DFT results

Task: estimate the r2SCAN+U result for CaMn2O4 [Fddd].
Answer: max. atomic-sphere spin moment ms 3.30 Bohr magnetons, avg. spin splitting (VBM − 1 eV to VBM) 0.088 eV, average spin splitting in the lowest 1 eV of unoccupied states 0.028 eV and min E(other magnetic orders) − min E(altermagnetic orders) 2.3 meV per magnetic atom
In the lab, CaMn2O4 (orthorhombic, Pbcm) shows an ordered moment of 3.6 μB (for Mn, 4.2 K).

Q: What does r2SCAN meta-GGA give for Mn4AlSnC2 [P-6m2]?
A: The max. atomic-sphere spin moment ms is 2.54 Bohr magnetons and the min E(other magnetic orders) − min E(altermagnetic orders) is -16 meV per magnetic atom.